Simulation summary

Formula & Space group & Functional & Lowest E_f (antisite pair) [eV] \\
\hline
CaTlBi2 & P4/mmm & r²SCAN+rVV10 & 0.39 \\
Cd4Te2SeS & I-42m & r²SCAN+rVV10 & 3.31 \\
Tc2FeSi & Fm-3m & r2SCAN & 0.83 \\
B2 CoGa & - & r2SCAN & 2.24 \\
MoRu3 & P63/mmc & r2SCAN & 0.32 \\